Mn5RhIr4Pd in #123 by r2SCAN -> unit cell volume (44 atoms) 603.7 Å³, volume per atom 13.72 Å³
VWB4 in #47 by MACE-MPA-0 (machine-learned potential) -> volume of the conventional unit cell (6 atoms) 49.63 Å³, volume per atom 8.272 Å³
CsRb2K2LiBi2 in #166 by MACE-MPA-0 (machine-learned potential) -> unit cell volume (hexagonal axes) 1033 Å³, number of formula units Z 3
cubic BaF2 by AM05 -> conventional cell volume (Z = 4) 235.8 Å³
ScHf5 in P-62m by BEEF-vdW -> unit cell volume (6 atoms) 135.6 Å³
YVSe4 in I41/a by PET-OMAD-S (machine-learned potential) -> unit cell volume (Z = 4) 577.8 Å³
Ga7N3Sb2As2 in #1 by SevenNet-l3i5 (machine-learned potential) (remark: doubtful: it relaxed to a cell whose proportions differ from the given one's by over 8%) -> unit cell volume (14 atoms) 270.8 Å³, volume per atom 19.35 Å³
Zn2SiGeSe6 in #146 by r²SCAN+D3(BJ) -> unit-cell volume (hexagonal axes, 30 atoms) 655.4 Å³, volume per atom 21.85 Å³
HfZrSe2Te2 in #8 by HSE06+D3(BJ) -> unit-cell volume 311.4 Å³, number of formula units Z 2
Hf3PtAl3Si2 in #189 by r2SCAN -> unit cell volume 149.8 Å³, number of formula units Z 1
Cd2Be5S7 in #160 by PET-OMat-S (machine-learned potential) -> conventional cell volume (hexagonal axes, Z = 3) 730.4 Å³
SiIn in #225 by PET-MAD-S 1.6 (machine-learned potential) -> unit cell volume (8 atoms) 175.7 Å³
Sc2Co3Ga in #166 by r2SCAN -> unit-cell volume (hexagonal axes, 18 atoms) 262.3 Å³
hexagonal GaTe by HSE06+D3 -> conventional cell volume (Z = 4) 248.5 Å³
NiGeSe in #198 by r2SCAN -> unit cell volume 195.4 Å³, number of formula units Z 4
Y2SbO2 in #139 by PBEsol -> cell volume V (10 atoms) 190.5 Å³
Y3Co8Ge in #194 by r2SCAN -> volume of the conventional unit cell (Z = 2) 355.2 Å³
ScTiCu in #129 by PBEsol -> conventional cell volume 100.9 Å³, number of formula units Z 2, volume per atom 16.81 Å³
Ti4ZnGe7 in #119 by LDA -> cell volume 362.2 Å³, number of atoms in the cell 24
AgCu2Sn2 in C2/m by PET-OMAD-S (machine-learned potential) -> unit cell volume 175.4 Å³, number of atoms in the cell 10
Pt2S2SeTe in #156 by PBE+D3(BJ) -> unit-cell volume 239.7 Å³, number of formula units Z 2
Ge3Si in #115 by PBEsol -> volume of the unit cell 87.94 Å³, number of formula units Z 1, volume per atom 21.98 Å³
InAlSe2 in Cc by r2SCAN -> unit cell volume 439.8 Å³, number of atoms in the cell 16, volume per atom 27.49 Å³
In3GaSb2As2 in #25 by PBEsol -> cell volume (8 atoms) 239.2 Å³